Simulation summary

Compound & Symmetry & Theory & Cell volume [Å³] & Number of formula units Z \\
\hline
Ti2SiGeO8 & I-4m2 & GGA-PBEsol & 241.9 & 2 \\